## Al5 Fe6 Ga3 (Pm, #6)
DFT-HSE06 results
remark: doubtful: it includes the strain energy of another functional's geometry
energy of formation: -0.04 eV per atom

## Ge1 N1 O2 (P2/m, #10)
r²SCAN+rVV10 results
mean electron mass: 0.62 electron masses

## Tl3TaS4 (I-43m)
B3LYP results
energy of formation: -0.90 eV per atom

## Cu2 Se2 Si1 Te2 Zn1 (Fmm2, #42)
DFT (LDA) results
energy of formation: -0.24 eV per atom